BaZn2(PO4)2 (space group P21/c); r²SCAN with HSE06 band edges (remark: only lower bounds); n type limit below conduction band: 0.97 eV